Computed values

At the r2SCAN+rVV10 level, CrFr₂Se₂ (Ibam) shows a cell volume V (Z = 4) of 740.4 Å³. At the MACE-MPA-0 (machine-learned potential) level, AlGaLu₂O₆ (Cm) shows a unit cell volume of 244.5 Å³, a number of atoms in the cell of 20 and a volume per atom of 12.23 Å³. According to PBEsol, Al₅As₆In (Pm) has a unit-cell volume of 284.5 Å³ and a number of atoms in the cell of 12. According to r2SCAN+rVV10, AlGe₂LiSr₂ (Ibam) has a conventional cell volume (24 atoms) of 575.0 Å³. According to rVV10, alpha-SnS (Pnma) has a volume of the conventional unit cell (8 atoms) of 207.7 Å³. According to PET-MAD-S 1.6 (machine-learned potential), GaN has a unit cell volume of 45.49 Å³ and a number of formula units Z of 2. According to r2SCAN, LaNiGe3 (I4mm) has a unit cell volume of 188.0 Å³, a number of atoms in the cell of 10 and a volume per atom of 18.80 Å³. According to PBE, antifluorite Ag₂Te has a conventional cell volume (Z = 4) of 305.9 Å³ and a volume per atom of 25.49 Å³. According to r2SCAN+rVV10, Cl₃CuHg (C222₁) has a unit cell volume (20 atoms) of 487.6 Å³. According to OFR2, CaScTaIr2 (I-4m2) has a volume of the unit cell of 206.4 Å³ and a number of atoms in the cell of 10. At the HSE06+D3(BJ) level, BrCl₃CsOTa (P1) shows a volume of the unit cell (7 atoms) of 185.3 Å³. At the PBEsol level, CoPd₅S₂Zn (I4̄m2) shows a unit cell volume (18 atoms) of 262.3 Å³ and a volume per atom of 14.57 Å³.